Computed values

r2SCAN meta-GGA predicts that AgAl (R3̄m) has a real part of the dielectric constant at a wavelength of 633 nm of -25 and an ε″(633 nm) of 21.